Simulation summary

| Crystal | Symmetry | System | Method | E_f (BEEF-vdW) [eV atom⁻¹] | BEEF-vdW ensemble standard deviation of the formation energy [eV atom⁻¹] | Uncertainty in the energy above the competing-phase mixture [meV per atom] | Ensemble probability of stability against decomposition into its competing phases [%] |
|---|---|---|---|---|---|---|---|
| In3NbS6 | Imm2 | compare: mixture | BEEF-vdW | -0.698 | 0.088 | 18 | 29 |